DFT results

cubic perovskite KMgF3
functional: PBEsol+D3(BJ)
unit-cell volume (5 atoms): 61.88 Å³

Ag4NiIn3 [P2/m]
functional: r2SCAN
conventional cell volume (8 atoms): 147.8 Å³

KLi2MnF6 [P-3]
functional: r2SCAN+U
unit cell volume: 229.8 Å³
number of formula units Z: 2

Nb3PtS6Se2 [P3m1]
functional: rev-vdW-DF2
unit cell volume (Z = 1): 240.9 Å³

Zn5S4Se [R3m]
functional: PBE
cell volume (hexagonal axes): 626.2 Å³
number of formula units Z: 3

NbWMoNi [F-43m]
functional: PBEsol
unit-cell volume: 237.1 Å³
number of formula units Z: 4
volume per atom: 14.82 Å³

BaWO4 [I41/amd]
functional: r2SCAN
unit cell volume: 463.0 Å³
number of formula units Z: 4

Al4As3P [P3m1]
functional: SevenNet-l3i5+D3(BJ) (machine-learned potential)
conventional cell volume: 176.2 Å³
number of formula units Z: 1
volume per atom: 22.02 Å³

Bi3CuSiSe7 [P63]
functional: r2SCAN
unit cell volume (Z = 2): 634.9 Å³

ordered Hf0.25Ti0.75As [P3m1]
functional: r2SCAN
conventional cell volume (8 atoms): 143.4 Å³

diamond cubic Si [Fd-3m]
functional: PBE+D2
unit cell volume (8 atoms): 158.4 Å³
volume per atom: 19.80 Å³

ScW5Pt2 [P4/mmm]
functional: PBE
conventional cell volume: 134.1 Å³
number of formula units Z: 1

ilmenite-type ZnSiO3
functional: PBEsol
cell volume (hexagonal axes): 270.3 Å³
number of formula units Z: 6

CuIn2AsS2 [I-4m2]
functional: r2SCAN
unit cell volume: 282.5 Å³
number of formula units Z: 2

Li9SbAs2 [Immm]
functional: HSE06
unit cell volume (24 atoms): 364.8 Å³

Ga3BP3Sb [Amm2]
functional: r2SCAN0
unit cell volume: 311.5 Å³
number of formula units Z: 2